Simulation summary

Crystal & Space group & Theory & Remark & Result \\
\hline
rhombohedral KO3I & R3m & PBE & - & unit-cell volume (hexagonal axes, 15 atoms) 282.5 Å³ \\
Ba2SrIn & P4mm & r2SCAN & - & unit-cell volume (Z = 1) 199.0 Å³; volume per atom 49.76 Å³ \\
MgYPd5AsP & P4mm & mBEEF & - & unit-cell volume 145.0 Å³; number of formula units Z 1 \\
Bi3InSe6 & Pm & r²SCAN+rVV10 & - & unit-cell volume 281.6 Å³; number of formula units Z 1 \\
cesium tin(IV) iodide double perovskite & - & PET-MAD-S 1.6 (machine-learned potential) & - & unit-cell volume (36 atoms) 1617 Å³ \\
Ba2TiSnO6 & Fm-3m & PET-OMAD-S+D3(BJ) (machine-learned potential) & - & unit-cell volume (Z = 4) 520.8 Å³ \\
Mg2Ga2S5 & P-3m1 & r²SCAN+rVV10 & - & unit-cell volume 179.5 Å³; number of atoms in the cell 9 \\
La2NiC & Cmcm & LDA & - & unit-cell volume 321.0 Å³; number of formula units Z 4; volume per atom 20.06 Å³ \\
Ba2CaPoO6 & Fm-3m & r²SCANh & - & unit-cell volume (Z = 4) 627.6 Å³; volume per atom 15.69 Å³ \\
In3N2As & Imm2 & PBEsol & - & unit-cell volume 227.1 Å³; number of atoms in the cell 12 \\
oxygen & Cmcm & LDA & doubtful: it relaxed to a cell whose proportions differ from the given one's by over 8% & unit-cell volume 80.94 Å³; number of atoms in the cell 8 \\
ScMo2O6 & P2_1 & r²SCAN+U & - & unit-cell volume (Z = 2) 209.3 Å³ \\
Ca2InBi6 & C2/m & r²SCAN+rVV10 & - & unit-cell volume 556.2 Å³; number of formula units Z 2 \\
MgZn2C3N6 & C2/m & LDA & - & unit-cell volume 246.7 Å³; number of atoms in the cell 24 \\
ordered AlAs0.5P0.5 & P3m1 & PBE & - & unit-cell volume 88.85 Å³; number of atoms in the cell 4; volume per atom 22.21 Å³ \\
PdNiAuIn & Pmmm & rev-vdW-DF2 & - & unit-cell volume (4 atoms) 62.79 Å³; volume per atom 15.70 Å³ \\
TiRh2 & Cmmm & HSE06 & - & unit-cell volume 168.7 Å³; number of formula units Z 4 \\
Ni6SnSb & P-6m2 & vdW-DF2 & - & unit-cell volume 113.9 Å³; number of formula units Z 1; volume per atom 14.23 Å³ \\
NbTiO4 & Cmmm & SevenNet-l3i5 (machine-learned potential) & - & unit-cell volume (Z = 2) 137.8 Å³ \\
CsBPO4F & P3 & HSEsol & - & unit-cell volume (8 atoms) 122.1 Å³; volume per atom 15.26 Å³ \\
silver dicyanamide & Cmcm & optB86b-vdW & - & unit-cell volume (Z = 4) 337.2 Å³ \\
In4AlP5 & Imm2 & PET-OMAD-S (machine-learned potential) & - & unit-cell volume 486.0 Å³; number of formula units Z 2 \\
VNb & Pmm2 & r2SCAN & - & unit-cell volume 125.7 Å³; number of atoms in the cell 8 \\
RbBeAs & P63/mmc & r²SCAN+rVV10 & - & unit-cell volume (Z = 2) 144.5 Å³ \\
TlCuO & P21/m & r²SCAN+U & - & unit-cell volume 116.8 Å³; number of atoms in the cell 6; volume per atom 19.47 Å³ \\
ordered In0.25Al0.75P & Pmm2 & LDA & - & unit-cell volume 168.7 Å³; number of atoms in the cell 8 \\
Fr2KSmF6 & Fm-3m & r2SCAN & - & unit-cell volume (Z = 4) 889.2 Å³ \\
Lu2CN2O2 & P-3m1 & SevenNet-0 (machine-learned potential) & - & unit-cell volume (7 atoms) 92.44 Å³ \\
La2CoRhSi6 & Amm2 & r²SCAN+rVV10 & - & unit-cell volume (20 atoms) 344.8 Å³ \\
roquesite (copper indium sulfide) & - & PBEsol & - & unit-cell volume 332.0 Å³; number of atoms in the cell 16 \\
Re2S2SeTe & Pm & rVV10 & - & unit-cell volume 127.0 Å³; number of formula units Z 1 \\
Sr10V6O25 & P-6 & r²SCAN+rVV10 & - & unit-cell volume (41 atoms) 643.7 Å³; volume per atom 15.70 Å³ \\